{"formula": "CsBr4", "sg": "P21/c", "xc": "r2SCAN+rVV10", "occupation n_5p per Cs atom": 6.0, "mean energy of the filled cesium 5p states measured from the valence band edge [eV]": -6.62, "occupation n_4p per Br atom": 5.2, "mean energy of the filled bromine 4p states measured from the valence band edge [eV]": -1.64}
{"formula": "AcCuS₅U", "sg": "C2/c", "xc": "r2SCAN+rVV10", "occupation n_5f per U atom": 2.8, "mean energy of the filled uranium 5f states measured from the valence band edge [eV]": -1.59, "occupation n_3p per S atom": 4.4, "mean energy of the filled sulfur 3p states measured from the valence band edge [eV]": -2.61}
{"formula": "Cu₂RbSb₂Y", "sg": "P-3m1", "xc": "r2SCAN+rVV10", "occupation n_4p per Rb atom": 6.0, "centre of gravity of the occupied Rb 4p states with respect to the Fermi energy [eV]": -12.34, "occupation n_4d per Y atom": 2.1, "centre of gravity of the occupied Y 4d states with respect to the Fermi energy [eV]": -2.96, "occupation n_3d per Cu atom": 9.8, "centre of gravity of the occupied Cu 3d states with respect to the Fermi energy [eV]": -3.25}
{"formula": "Al₂Sc₅Sn", "sg": "I4/mcm", "xc": "DFT-r2SCAN", "occupation n_5p per Sn atom": 3.4, "centre of gravity of the occupied Sn 5p states with respect to the Fermi energy [eV]": -2.35}
{"formula": "Cu₅Ga", "sg": "P-62m", "xc": "DFT-r2SCAN", "occupation n_3d per Cu atom": 9.8, "centre of gravity of the occupied Cu 3d states with respect to the Fermi energy [eV]": -3.28, "occupation n_4s per Ga atom": 1.3, "centre of gravity of the occupied Ga 4s states with respect to the Fermi energy [eV]": -7.44, "occupation n_4p per Ga atom": 3.0, "centre of gravity of the occupied Ga 4p states with respect to the Fermi energy [eV]": -4.09}
{"formula": "AuCu₂La₈", "sg": "C2/m", "xc": "DFT-r2SCAN", "occupation n_5d per La atom": 2.3, "centre of gravity of the occupied La 5d states with respect to the Fermi energy [eV]": -1.23, "occupation n_4f per La atom": 0.1, "centre of gravity of the occupied La 4f states with respect to the Fermi energy [eV]": -1.02, "occupation n_3d per Cu atom": 9.6, "centre of gravity of the occupied Cu 3d states with respect to the Fermi energy [eV]": -3.25}
{"formula": "Ag3SnBr2F6", "sg": "C2/m", "xc": "DFT-r2SCAN", "occupation n_4d per Ag atom": 9.8, "centre of gravity of the occupied Ag 4d states with respect to the Fermi energy [eV]": -2.21, "occupation n_5s per Sn atom": 0.5, "centre of gravity of the occupied Sn 5s states with respect to the Fermi energy [eV]": -7.61, "occupation n_5p per Sn atom": 0.7, "centre of gravity of the occupied Sn 5p states with respect to the Fermi energy [eV]": -5.25}
{"formula": "InOSc₃", "sg": "Cm", "xc": "DFT-r2SCAN", "occupation n_2p per O atom": 4.9, "centre of gravity of the occupied O 2p states with respect to the Fermi energy [eV]": -6.52}
{"formula": "AlCoNiZn", "sg": "P4mm", "xc": "DFT-r2SCAN", "occupation n_3d per Co atom": 8.1, "centre of gravity of the occupied Co 3d states with respect to the Fermi energy [eV]": -1.90, "occupation n_3d per Ni atom": 9.0, "centre of gravity of the occupied Ni 3d states with respect to the Fermi energy [eV]": -2.12, "occupation n_3d per Zn atom": 10, "centre of gravity of the occupied Zn 3d states with respect to the Fermi energy [eV]": -7.39}
{"formula": "As₄Cu₃La₂Ni", "sg": "P-4m2", "xc": "DFT-r2SCAN", "occupation n_5d per La atom": 2.2, "occupation n_4f per La atom": 0.2, "centre of gravity of the occupied La 4f states with respect to the Fermi energy [eV]": -1.89, "occupation n_3d per Ni atom": 8.9, "centre of gravity of the occupied Ni 3d states with respect to the Fermi energy [eV]": -1.54, "occupation n_3d per Cu atom": 9.7}
{"formula": "BIrNi", "sg": "Fdd2", "xc": "DFT-r2SCAN", "occupation n_3d per Ni atom": 8.8, "centre of gravity of the occupied Ni 3d states with respect to the Fermi energy [eV]": -1.69, "occupation n_5d per Ir atom": 7.8, "centre of gravity of the occupied Ir 5d states with respect to the Fermi energy [eV]": -4.01, "occupation n_2p per B atom": 2.6, "centre of gravity of the occupied B 2p states with respect to the Fermi energy [eV]": -5.10}
{"formula": "Sc3NiIn5", "sg": "P-62m", "xc": "DFT-r2SCAN", "occupation n_5p per In atom": 2.5, "centre of gravity of the occupied In 5p states with respect to the Fermi energy [eV]": -3.03}
{"formula": "Ba₉HMg₄", "sg": "I4/m", "xc": "DFT-r2SCAN", "occupation n_5p per Ba atom": 6.0, "centre of gravity of the occupied Ba 5p states with respect to the Fermi energy [eV]": -14.60, "occupation n_1s per H atom": 1.7, "centre of gravity of the occupied H 1s states with respect to the Fermi energy [eV]": -4.20}
{"formula": "B₂La₃N₃Pt₂", "sg": "I4/mmm", "xc": "DFT-r2SCAN", "occupation n_5d per La atom": 1.6, "centre of gravity of the occupied La 5d states with respect to the Fermi energy [eV]": -3.09, "occupation n_4f per La atom": 0.2, "centre of gravity of the occupied La 4f states with respect to the Fermi energy [eV]": -2.63, "occupation n_5d per Pt atom": 8.7, "centre of gravity of the occupied Pt 5d states with respect to the Fermi energy [eV]": -4.50}
{"formula": "Pt₃RhV₂", "sg": "Pmm2", "xc": "DFT-r2SCAN", "occupation n_3d per V atom": 3.8, "centre of gravity of the occupied V 3d states with respect to the Fermi energy [eV]": -2.01, "occupation n_4d per Rh atom": 8.3, "centre of gravity of the occupied Rh 4d states with respect to the Fermi energy [eV]": -2.78, "occupation n_5d per Pt atom": 8.9, "centre of gravity of the occupied Pt 5d states with respect to the Fermi energy [eV]": -3.85}
{"formula": "CsF₆HfIn", "sg": "P312", "xc": "DFT-r2SCAN", "occupation n_5p per Cs atom": 6.0, "mean energy of the filled cesium 5p states measured from the valence band edge [eV]": -6.55, "occupation n_5s per In atom": 1.9, "mean energy of the filled indium 5s states measured from the valence band edge [eV]": -0.87, "occupation n_5p per In atom": 0.3, "mean energy of the filled indium 5p states measured from the valence band edge [eV]": -4.06}